K2Pt(CN)6 (space group P-31m), holes
functional: r²SCAN + spin-orbit coupling
remark: The holes are so heavy that they may hop rather than move in bands, which the calculation assumes
S (900 K, doping 1e+18 cm⁻³): 782 μV/K
S (900 K, doping 1e+19 cm⁻³): 584 μV/K
S (900 K, doping 1e+20 cm⁻³): 385 μV/K
S (900 K, doping 1e+21 cm⁻³): 182 μV/K

SrTi2O5 (space group C2), electrons
functional: HSE06 + spin-orbit coupling
S (900 K, doping 1e+18 cm⁻³): -650 μV/K
S (900 K, doping 1e+19 cm⁻³): -452 μV/K
S (900 K, doping 1e+20 cm⁻³): -258 μV/K
S (900 K, doping 1e+21 cm⁻³): -96 μV/K

O₂Te (space group Fdd2), negative charge carriers (e⁻)
functional: r²SCAN + spin-orbit coupling
S (900 K, doping 1e+18 cm⁻³): -665 μV/K
S (900 K, doping 1e+19 cm⁻³): -468 μV/K
S (900 K, doping 1e+20 cm⁻³): -283 μV/K
S (900 K, doping 1e+21 cm⁻³): -150 μV/K

BCu₂GaSe₄ (space group I4̄), hole transport
functional: HSE06 + spin-orbit coupling
S (900 K, doping 1e+18 cm⁻³): 695 μV/K
S (900 K, doping 1e+19 cm⁻³): 498 μV/K
S (900 K, doping 1e+20 cm⁻³): 306 μV/K
S (900 K, doping 1e+21 cm⁻³): 147 μV/K